Computed values

HSE06 + SOC predicts that the GaAsP (P fraction 0.3125)/GaPSb (Sb fraction 0.5) heterojunction on a (001) GaAs substrate has a valence-band offset (GaAs₀.₆₈₇₅P₀.₃₁₂₅ minus GaP₀.₅Sb₀.₅) of -0.478 eV, a calculated energy gap of GaAs₀.₆₈₇₅P₀.₃₁₂₅ of 1.550 eV and a calculated energy gap of GaP₀.₅Sb₀.₅ of 1.251 eV.